[DFT (r2SCAN)] zinc manganese oxide Zn2MnO3 [Cmc21]: magnetic moment = 0.00 μB per formula unit
[DFT (r2SCAN)] BaCr2S4 [Pmmn]: magnetic moment = 0.00 μB/formula unit
[DFT (LDA)] barium cobalt fluoride BaCoF4 [Cmc21] (remark: in its own antiferromagnetic order): magnetic moment per formula unit = 0.00 μB
[DFT-PBEsol] FeCoPt intermetallic [P3m1] (remark: another spin order may be lower): net magnetic moment per f.u. = 4.61 Bohr magnetons